Calculated properties

[r2SCAN+U] lanthanum orthoferrite (LaFeO3) in Imma, #74: energy above hull = 0.0 meV/atom, density = 6.62 g/cm³; vs experiment: LaFeO3 (orthorhombic perovskite, Pbnm, Pnma): density 6.705 g/cm³ (powder, XRD Rietveld refinement)
[r2SCAN+rVV10] C32H30O8S2 in P-1: energy above hull = 148 meV/atom, cohesive energy = 5.07 eV/atom, density = 1.50 g/cm³
[r2SCAN+U] LaAlNpO6 in P-31c: energy above hull = 46 meV/atom, density = 6.64 g/cm³
[DFT (r2SCAN)] ZrTiO4 in I41md: energy above hull = 63 meV/atom, cohesive energy = 7.09 eV/atom, density = 4.84 g/cm³; vs experiment: ZrTiO4 (orthorhombic, Pbcn): density 5.15 g/cm³ (theoretical density from unit cell)